Computed values

## trigonal Ba3SSe2 [P-3m1, trigonal], in the Pb3SSe2 lattice
G0W0+BSE results
refractive index n at 589 nm with electron-hole interaction: 2.539

## tetragonal GeSiO4 [I41md, tetragonal], +2% [110] uniaxial strain, lateral dimensions fixed
G0W0+BSE results
refractive index n at 589 nm with electron-hole interaction: 1.913